## ruthenium oxide in P42/mnm
GGA-PBE results
unit cell volume (6 atoms): 63.58 Å³

## manganese(II) telluride in Cmcm
GGA-PBEsol results
unit cell volume: 165.5 Å³
number of formula units Z: 4

## Tl2Zn(SO4)2·6H2O in P21/c
r²SCAN results
unit cell volume: 673.9 Å³
number of formula units Z: 2
volume per atom: 10.87 Å³

## TaSnBaKO6 in F-43m
HSE06 results
unit cell volume (Z = 4): 534.0 Å³

## NbZrTi2Si4 in Pmmm
GGA-PBEsol results
unit cell volume (Z = 1): 122.7 Å³
volume per atom: 15.33 Å³

## SrBaPF in P4/nmm
PET-MAD-S 1.6 (machine-learned potential) results
unit cell volume (Z = 2): 221.5 Å³

## AgFe4F14 in P-1
r2SCAN+U results
unit cell volume: 511.5 Å³
number of formula units Z: 2
volume per atom: 13.46 Å³

## Y4CaSi3 in P-31m
r²SCAN results
unit cell volume: 402.2 Å³
number of formula units Z: 2
volume per atom: 25.14 Å³

## CdCsP in Cmcm
HSE06 results
unit cell volume: 464.5 Å³
number of formula units Z: 4

## AuCdAs in P3m1
r2SCAN+rVV10 results
unit cell volume: 63.40 Å³
number of formula units Z: 1

## Al7Cu7Pt2 in C2/m
r²SCAN results
unit cell volume (Z = 2): 450.6 Å³

## ordered Ge0.5Si0.5N in P3m1
PBE+D3(BJ) results
unit cell volume: 52.73 Å³
number of atoms in the cell: 4

## Co4Zr4Sb3As in P-43m
RPBE results
unit cell volume: 226.1 Å³
number of atoms in the cell: 12

## tin in Cmcm
r2SCAN+rVV10 results
unit cell volume: 900.5 Å³
number of atoms in the cell: 24
volume per atom: 37.52 Å³

## SnAuCd in F-43m
HSE06 results
unit cell volume: 283.1 Å³
number of formula units Z: 4

## CaLa2B10O19 in C2
r²SCAN results
unit cell volume: 661.8 Å³
number of formula units Z: 2

## LaYAu4 in P4/mmm
MACE-MPA-0 (machine-learned potential) results
unit cell volume: 137.8 Å³
number of atoms in the cell: 6

## Zn6AgRuSr2 in C2/m
r²SCAN results
unit cell volume (20 atoms): 440.8 Å³

## Sc3CaBa4Sb4 in I-42m
vdW-DF3-opt1 results
unit cell volume (24 atoms): 781.1 Å³

## defect chalcopyrite cadmium gallium selenide
LDA results
unit cell volume (Z = 2): 343.8 Å³

## In2Sn2Te5 in P-3m1
r2SCAN+rVV10 results
unit cell volume (Z = 1): 284.4 Å³

## SrBi2Sb in P4/mmm
GGA-PBEsol results
unit cell volume (Z = 1): 119.9 Å³

## ScInGa2N4 in I-4
optB88-vdW results
unit cell volume: 216.7 Å³
number of formula units Z: 2

## CoVNb in Amm2
r²SCAN results
unit cell volume (24 atoms): 334.3 Å³